* Ir2MgNb2 [P4/mbm, tetragonal]: r2SCAN cell volume V 173.0 Å³, number of atoms in the cell 10
* BaGa3Mg5 [Cmcm, orthorhombic]: r2SCAN cell volume V (36 atoms) 877.0 Å³
* AlPSeZn [R3m, rhombohedral]: PET-OMat-S (machine-learned potential) cell volume V (hexagonal axes) 264.6 Å³, number of atoms in the cell 12
* La2MnSiO6 [P4/mmm]: MACE-MPA-0 (machine-learned potential) cell volume V (Z = 1) 117.7 Å³
* Hg4SeTe3 [Fmm2]: PET-OMat-S (machine-learned potential) cell volume V 1131 Å³, number of atoms in the cell 32
* InAlO3 [R-3c]: PBEsol cell volume V (hexagonal axes) 298.5 Å³, number of formula units Z 6
* PY [Fm-3m, cubic]: PBEsol cell volume V 175.7 Å³, number of atoms in the cell 8
* Al2BrGaNa4O12Si3 [Cc, monoclinic]: r2SCAN cell volume V 1433 Å³, number of atoms in the cell 92